monoclinic Sc$_{2}$Pt$_{3}$Zn in P2$_{1}$/m, No. 11
functional: DFT-r2SCAN
magnetic moment: 0.00 μB/formula unit

tetragonal Co$_{3}$Ni$_{2}$ in P4/mmm, No. 123
functional: vdW-DF-cx
total magnetic moment: 6.22 μB/formula unit

ThSiP4 in P21
functional: DFT-r2SCAN
magnetic moment per formula unit: 0.00 μB

InBiCr2O6 in R3
functional: DFT-r2SCAN
remark: another spin order may be lower
total magnetic moment per formula unit: 6.0 μB